DFT results

With GGA-PBEsol, we obtain for VRb₂F₂Br₄ in I4/mmm, No. 139 a conventional cell volume (Z = 2) of 518.6 Å³.
Calculations on NbNBr in Pmmn, No. 59 with r2SCAN meta-GGA yield a cell volume V of 122.0 Å³, a number of formula units Z of 2 and a volume per atom of 20.34 Å³.
With HSE06 hybrid DFT, we obtain for CrAlZr₆O₂ in Amm2, No. 38 a unit-cell volume of 334.7 Å³ and a number of formula units Z of 2.
Calculations on GaPdLa₂ in Amm2, No. 38 with r2SCAN meta-GGA yield a cell volume (8 atoms) of 214.2 Å³.